DFT results

Q: What does DFT-r2SCAN give for La6Ir2Pt (No. 162)?
A: The total magnetic moment per formula unit is 0.00 μB.

Task: estimate the DFT-r2SCAN result for LiBaSbS3 (No. 55).
Answer: net magnetic moment 0.00 μB/formula unit

Q: What does optPBE-vdW give for HfFe2Pd9 (No. 164) (remark: not the ground state)?
A: The total spin moment is 8.34 μB/formula unit.

Task: estimate the DFT-r2SCAN result for Tb4SiSe3 (No. 139) (remark: 4f moments left out).
Answer: total magnetic moment per formula unit 0.00 μ_B